Compound; Symmetry; Method; Result
SnPb3S2Se2; Cm, #8; MACE-MPA-0 (machine-learned potential); volume of the unit cell (Z = 2) 452.7 Å³
SrZnV(PO4)2; P-1, #2; r2SCAN+U; volume of the unit cell (Z = 2) 314.1 Å³
ThTiPO; P4/nmm, #129; r2SCAN+rVV10; "volume of the unit cell 135.7 Å³; number of atoms in the cell 8"
gold diantimonide (AuSb2); Pa-3, #205; revTPSS; "volume of the unit cell 297.0 Å³; number of formula units Z 4"
magnesium bromide (MgBr2); P-3m1, #164; optB86b-vdW; "volume of the unit cell 79.98 Å³; number of atoms in the cell 3"
HfTi2O; Cmmm, #65; r2SCAN+rVV10; volume of the unit cell (Z = 2) 115.0 Å³
MgPbSSe; P2/m, #10; MACE-MPA-0 (machine-learned potential); volume of the unit cell (Z = 2) 192.2 Å³
YNb3O6; R-3c, #167; r2SCAN meta-GGA; "volume of the unit cell (hexagonal axes) 766.2 Å³; number of formula units Z 6"